According to r²SCAN+rVV10, orthorhombic PtNi2Cs2Se4 (space group Fmmm, no. 69) has an E_hull of 1 meV atom⁻¹, an E_coh of 3.94 eV atom⁻¹, a density of 6.22 g/cm3 and a ΔEf with SOC of -0.783 eV atom⁻¹. At the r²SCAN+U level, U3O7F (space group Amm2) shows an E_hull of 0.0 meV atom⁻¹ and a density of 8.16 g/cm3. According to r²SCAN+U+rVV10, V3As2O9 (space group P4bm) has an E_hull of 28 meV atom⁻¹ and a density of 4.34 g/cm3. According to r²SCAN+rVV10, orthorhombic UCoKSe3 (space group Cmcm, no. 63) has an E_hull of 0.0 meV atom⁻¹, an E_coh of 4.58 eV atom⁻¹, a density of 6.10 g/cm3 and a ΔEf with SOC of -1.243 eV atom⁻¹. According to r²SCAN+rVV10, orthorhombic Sn2Ba5P6 (space group Pbam, no. 55) has an E_hull of 8 meV atom⁻¹, an E_coh of 4.08 eV atom⁻¹, a density of 4.67 g/cm3 and a ΔEf with SOC of -1.050 eV atom⁻¹. According to r²SCAN+rVV10, trigonal IrLiK2Cl6 (space group P-3m1, no. 164) has an E_hull of 0.0 meV atom⁻¹, an E_coh of 3.57 eV atom⁻¹, a density of 3.42 g/cm3 and a ΔEf with SOC of -1.679 eV atom⁻¹. According to r2SCAN, orthorhombic TmLaS3 (space group Pnma, no. 62) (remark: 4f levels left out) has an E_hull of 0.0 meV atom⁻¹ and a density of 5.72 g/cm3. At the r²SCAN+U level, monoclinic Fe2PO4Cl (space group C2/c, no. 15) shows an E_hull of 0.0 meV atom⁻¹ and a density of 3.67 g/cm3. According to r²SCAN+rVV10, Rb2NaIn3Br6 (space group C2/m) has an E_hull of 64 meV atom⁻¹, an E_coh of 2.91 eV atom⁻¹ and a density of 4.00 g/cm3. According to r²SCAN+rVV10, trigonal Ag2SrBaAs2 (space group P-3m1, no. 164) has an E_hull of 0.0 meV atom⁻¹, an E_coh of 3.71 eV atom⁻¹ and a density of 6.33 g/cm3. According to r²SCAN+rVV10, KTbMgBr6 (space group P-31c) (remark: 4f levels left out) has an E_hull of 28 meV atom⁻¹ and a density of 3.89 g/cm3. At the r2SCAN level, NaZn4As3 (space group P63/mmc) shows an E_hull of 6 meV atom⁻¹, an E_coh of 2.30 eV atom⁻¹ and a density of 5.18 g/cm3. According to r²SCAN+U, LiMnAs2O7 (space group P1) has an E_hull of 14 meV atom⁻¹ and a density of 4.21 g/cm3. According to r²SCAN+U, monoclinic Co3Cu5Sr6Ba2O24 (space group P2, no. 3) has an E_hull of 139 meV atom⁻¹ and a density of 6.04 g/cm3. According to r²SCAN+rVV10, tetragonal TlFrTe2 (space group I4/mcm, no. 140) has an E_hull of 19 meV atom⁻¹, a density of 6.91 g/cm3 and a ΔEf with SOC of -0.656 eV atom⁻¹. At the r2SCAN level, rhombohedral TaAm3NaO6 (space group R-3c, no. 167) shows an E_hull of 12 meV atom⁻¹, an E_coh of 5.87 eV atom⁻¹, a density of 11 g/cm3 and a ΔEf with SOC of -2.846 eV atom⁻¹. At the r²SCAN+U level, Mg2CrO4 (space group C2/c) shows an E_hull of 55 meV atom⁻¹ and a density of 3.77 g/cm3. At the r²SCAN+rVV10 level, triclinic KCsSiOSe2 (space group P-1, no. 2) shows an E_hull of 42 meV atom⁻¹, an E_coh of 4.15 eV atom⁻¹ and a density of 3.56 g/cm3. At the r2SCAN level, trigonal Ti2CrSr3O9 (space group P-3m1, no. 164) shows an E_hull of 7 meV atom⁻¹, an E_coh of 6.12 eV atom⁻¹ and a density of 5.27 g/cm3. At the r²SCAN+rVV10 level, trigonal K2O2Cl2 (space group P-3m1, no. 164) shows an E_hull of 52 meV atom⁻¹, an E_coh of 3.19 eV atom⁻¹ and a density of 1.93 g/cm3. At the r²SCAN+rVV10 level, YAuS2 (space group R-3m) shows an E_hull of 78 meV atom⁻¹, an E_coh of 5.04 eV atom⁻¹, a density of 5.53 g/cm3 and a ΔEf with SOC of -1.447 eV atom⁻¹. According to r2SCAN, double perovskite RuYbSr2O6 has an E_hull of 0.0 meV atom⁻¹, an E_coh of 5.54 eV atom⁻¹, a density of 6.76 g/cm3 and a ΔEf with SOC of -2.657 eV atom⁻¹. At the r2SCAN level, hexagonal Cs4I2O9 (space group P63/mmc, no. 194) shows an E_hull of 0.0 meV atom⁻¹, an E_coh of 3.17 eV atom⁻¹, a density of 4.90 g/cm3 and a ΔEf with SOC of -1.104 eV atom⁻¹. At the r²SCAN+U+rVV10 level, monoclinic CrIn2Br8 (space group C2/m, no. 12) shows an E_hull of 79 meV atom⁻¹ and a density of 4.28 g/cm3.